| Compound | Space group | Functional | Result |
|---|---|---|---|
| Y2Rh5SnSi2 | P4/mbm | DFT-r2SCAN | 4d-projected local density of states at the Fermi level per eV per yttrium atom 0.40; 4d-projected local density of states at the Fermi level per eV per rhodium atom 0.41; 5s-projected local density of states at the Fermi level per eV per tin atom 0.066; 5p-projected local density of states at the Fermi level per eV per tin atom 0.31; 3p-projected local density of states at the Fermi level per eV per silicon atom 0.15 |
| Nb6FePt | Pm-3 | DFT-r2SCAN | 4d-projected local density of states at the Fermi level per eV per niobium atom 0.70; 3d-projected local density of states at the Fermi level per eV per iron atom 0.56; 5d-projected local density of states at the Fermi level per eV per platinum atom 0.30 |
| SrLa2Mn3O9 | P-3c1 | r²SCAN+U | 4d-projected local density of states at the Fermi level per eV per strontium atom 0.002; 5d-projected local density of states at the Fermi level per eV per lanthanum atom 0.003; 4f-projected local density of states at the Fermi level per eV per lanthanum atom 0.001; 3d-projected local density of states at the Fermi level per eV per manganese atom 0.19; 2p-projected local density of states at the Fermi level per eV per oxygen atom 0.046 |
| FeNi5Sb | P4/mmm | DFT-r2SCAN | 3d-projected local density of states at the Fermi level per eV per iron atom 0.23; 3d-projected local density of states at the Fermi level per eV per nickel atom 0.63; 5s-projected local density of states at the Fermi level per eV per antimony atom 0.068; 5p-projected local density of states at the Fermi level per eV per antimony atom 0.17 |
| ordered Sr0.5Ca1.5Zn | P4mm | DFT-r2SCAN | 4d-projected local density of states at the Fermi level per eV per strontium atom 1.02; 3d-projected local density of states at the Fermi level per eV per calcium atom 0.68; 3d-projected local density of states at the Fermi level per eV per zinc atom 0.007 |
| PtZnIn4 | P4/mmm | DFT-r2SCAN | 5d-projected local density of states at the Fermi level per eV per platinum atom 0.18; 3d-projected local density of states at the Fermi level per eV per zinc atom 0.009; 5s-projected local density of states at the Fermi level per eV per indium atom 0.071; 5p-projected local density of states at the Fermi level per eV per indium atom 0.33 |
| InZrS2 | R-3m | r²SCAN+rVV10 | 5s-projected local density of states at the Fermi level per eV per indium atom 0.13; 5p-projected local density of states at the Fermi level per eV per indium atom 0.48; 4d-projected local density of states at the Fermi level per eV per zirconium atom 0.86; 3p-projected local density of states at the Fermi level per eV per sulfur atom 0.11 |
| La2AuC2 | C2/c | DFT-r2SCAN | 5d-projected local density of states at the Fermi level per eV per lanthanum atom 0.78; 4f-projected local density of states at the Fermi level per eV per lanthanum atom 0.094; 5d-projected local density of states at the Fermi level per eV per gold atom 0.050; 2p-projected local density of states at the Fermi level per eV per carbon atom 0.25 |
| LaMgFe2Al7 | Pbam | DFT-r2SCAN | 5d-projected local density of states at the Fermi level per eV per lanthanum atom 0.25; 4f-projected local density of states at the Fermi level per eV per lanthanum atom 0.14; 3d-projected local density of states at the Fermi level per eV per iron atom 0.97; 3p-projected local density of states at the Fermi level per eV per aluminum atom 0.22 |
| RuIr | Pmma | DFT-r2SCAN | 4d-projected local density of states at the Fermi level per eV per ruthenium atom 0.96; 5d-projected local density of states at the Fermi level per eV per iridium atom 0.68 |
| LaY2MgN | P4/mmm | DFT-r2SCAN | 5d-projected local density of states at the Fermi level per eV per lanthanum atom 1.16; 4f-projected local density of states at the Fermi level per eV per lanthanum atom 0.059; 4d-projected local density of states at the Fermi level per eV per yttrium atom 0.94; 2p-projected local density of states at the Fermi level per eV per nitrogen atom 0.038 |
| Sr2AgAu3In4 | P-4m2 | DFT-r2SCAN | 4d-projected local density of states at the Fermi level per eV per strontium atom 0.52; 4d-projected local density of states at the Fermi level per eV per silver atom 0.060; 5d-projected local density of states at the Fermi level per eV per gold atom 0.089; 5s-projected local density of states at the Fermi level per eV per indium atom 0.054; 5p-projected local density of states at the Fermi level per eV per indium atom 0.60 |
| Cu6AgSn | P-6m2 | DFT-r2SCAN | 3d-projected local density of states at the Fermi level per eV per copper atom 0.086; 4d-projected local density of states at the Fermi level per eV per silver atom 0.042; 5s-projected local density of states at the Fermi level per eV per tin atom 0.070; 5p-projected local density of states at the Fermi level per eV per tin atom 0.41 |
| Nb4Sn2CN | P-3m1 | DFT-r2SCAN | 4d-projected local density of states at the Fermi level per eV per niobium atom 0.64; 5s-projected local density of states at the Fermi level per eV per tin atom 0.034; 5p-projected local density of states at the Fermi level per eV per tin atom 0.20; 2p-projected local density of states at the Fermi level per eV per carbon atom 0.079; 2p-projected local density of states at the Fermi level per eV per nitrogen atom 0.14 |
| Ti2Pt3Ga | P2/m | DFT-r2SCAN | 3d-projected local density of states at the Fermi level per eV per titanium atom 0.50; 5d-projected local density of states at the Fermi level per eV per platinum atom 0.14; 4s-projected local density of states at the Fermi level per eV per gallium atom 0.024; 4p-projected local density of states at the Fermi level per eV per gallium atom 0.12 |
| SrZnSbH | P4/nmm | DFT-r2SCAN | 4d-projected local density of states at the Fermi level per eV per strontium atom 0.005; 3d-projected local density of states at the Fermi level per eV per zinc atom 0.002; 5s-projected local density of states at the Fermi level per eV per antimony atom 0.00; 5p-projected local density of states at the Fermi level per eV per antimony atom 0.053; 1s-projected local density of states at the Fermi level per eV per hydrogen atom 0.001 |
| Sr2Pd3CuAl4 | P-4m2 | DFT-r2SCAN | 4d-projected local density of states at the Fermi level per eV per strontium atom 0.55; 4d-projected local density of states at the Fermi level per eV per palladium atom 0.21; 3d-projected local density of states at the Fermi level per eV per copper atom 0.10; 3p-projected local density of states at the Fermi level per eV per aluminum atom 0.64 |
| CaMg2Zn2Sn2 | R-3m | DFT-r2SCAN | 3d-projected local density of states at the Fermi level per eV per calcium atom 0.29; 3d-projected local density of states at the Fermi level per eV per zinc atom 0.005; 5s-projected local density of states at the Fermi level per eV per tin atom 0.009; 5p-projected local density of states at the Fermi level per eV per tin atom 0.15 |
| Y4Ni2In5 | P2/m | DFT-r2SCAN | 4d-projected local density of states at the Fermi level per eV per yttrium atom 0.79; 3d-projected local density of states at the Fermi level per eV per nickel atom 0.30; 5s-projected local density of states at the Fermi level per eV per indium atom 0.036; 5p-projected local density of states at the Fermi level per eV per indium atom 0.40 |
| LaZn2Ga | Amm2 | DFT-r2SCAN | 5d-projected local density of states at the Fermi level per eV per lanthanum atom 0.66; 4f-projected local density of states at the Fermi level per eV per lanthanum atom 0.067; 3d-projected local density of states at the Fermi level per eV per zinc atom 0.009; 4s-projected local density of states at the Fermi level per eV per gallium atom 0.027; 4p-projected local density of states at the Fermi level per eV per gallium atom 0.29 |
| Mg5In5Sn2 | C2/m | DFT-r2SCAN | 5s-projected local density of states at the Fermi level per eV per indium atom 0.12; 5p-projected local density of states at the Fermi level per eV per indium atom 0.37; 5s-projected local density of states at the Fermi level per eV per tin atom 0.078; 5p-projected local density of states at the Fermi level per eV per tin atom 0.43 |
| WRh4Pt7 | P-1 | DFT-r2SCAN | 5d-projected local density of states at the Fermi level per eV per tungsten atom 0.71; 4d-projected local density of states at the Fermi level per eV per rhodium atom 1.69; 5d-projected local density of states at the Fermi level per eV per platinum atom 0.94 |
| La4RhPt | P2_1/m | DFT-r2SCAN | 5d-projected local density of states at the Fermi level per eV per lanthanum atom 1.08; 4f-projected local density of states at the Fermi level per eV per lanthanum atom 0.11; 4d-projected local density of states at the Fermi level per eV per rhodium atom 0.25; 5d-projected local density of states at the Fermi level per eV per platinum atom 0.14 |
| Ca3Ag2Ge3 | Cmcm | DFT-r2SCAN | 3d-projected local density of states at the Fermi level per eV per calcium atom 0.28; 4d-projected local density of states at the Fermi level per eV per silver atom 0.080; 4s-projected local density of states at the Fermi level per eV per germanium atom 0.013; 4p-projected local density of states at the Fermi level per eV per germanium atom 0.57 |
| Ti5RhPd4 | P4/mmm | DFT-r2SCAN | 3d-projected local density of states at the Fermi level per eV per titanium atom 1.24; 4d-projected local density of states at the Fermi level per eV per rhodium atom 0.32; 4d-projected local density of states at the Fermi level per eV per palladium atom 0.26 |
| CoTiSe4 | P2/m | r²SCAN+rVV10 | 3d-projected local density of states at the Fermi level per eV per cobalt atom 0.77; 3d-projected local density of states at the Fermi level per eV per titanium atom 0.26; 4p-projected local density of states at the Fermi level per eV per selenium atom 0.41 |
| SrAgGe2 | Pnma | DFT-r2SCAN | 4d-projected local density of states at the Fermi level per eV per strontium atom 0.27; 4d-projected local density of states at the Fermi level per eV per silver atom 0.066; 4s-projected local density of states at the Fermi level per eV per germanium atom 0.017; 4p-projected local density of states at the Fermi level per eV per germanium atom 0.30 |
| Cr2SnV3(PO4)6 | P1 | r²SCAN+U | 3d-projected local density of states at the Fermi level per eV per chromium atom 3.21; 5s-projected local density of states at the Fermi level per eV per tin atom 0.005; 5p-projected local density of states at the Fermi level per eV per tin atom 0.003; 3d-projected local density of states at the Fermi level per eV per vanadium atom 0.15; 3p-projected local density of states at the Fermi level per eV per phosphorus atom 0.015; 2p-projected local density of states at the Fermi level per eV per oxygen atom 0.077 |
| Nb6MoRu5 | Immm | DFT-r2SCAN | 4d-projected local density of states at the Fermi level per eV per niobium atom 0.98; 4d-projected local density of states at the Fermi level per eV per molybdenum atom 0.24; 4d-projected local density of states at the Fermi level per eV per ruthenium atom 0.76 |
| Mn5Si | P4/mmm | DFT-r2SCAN | 3d-projected local density of states at the Fermi level per eV per manganese atom 0.53; 3p-projected local density of states at the Fermi level per eV per silicon atom 0.080 |
| Ti4Ir2Pt3 | C2/m | DFT-r2SCAN | 3d-projected local density of states at the Fermi level per eV per titanium atom 0.84; 5d-projected local density of states at the Fermi level per eV per iridium atom 0.40; 5d-projected local density of states at the Fermi level per eV per platinum atom 0.23 |
| BaSrAgAu | F-43m | DFT-r2SCAN | 5d-projected local density of states at the Fermi level per eV per barium atom 1.27; 4d-projected local density of states at the Fermi level per eV per strontium atom 0.72; 4d-projected local density of states at the Fermi level per eV per silver atom 0.035; 5d-projected local density of states at the Fermi level per eV per gold atom 0.051 |